Computed values

Crystal	Space group	Method	Result	experiment
GaNi2O4	Imma, no. 74	HSE06	theoretical E_g (direct) 0.93 eV; ρ_calc 6.07 g/cm^3; E_hull (compound itself excluded from the hull) 47 meV atom⁻¹	-
Br8Pb2PuRb	P2/m, no. 10	r2SCAN+rVV10	theoretical E_g (direct) 0.97 eV; theoretical E_gap with SO coupling 0.78 eV	-
Cr3Na3Se8Si	R-3m, no. 166	HSE06	theoretical E_g (direct) 1.27 eV	-
InF3	R-3c	RPBE	theoretical E_g (direct) 3.82 eV	band gap = 8.2 eV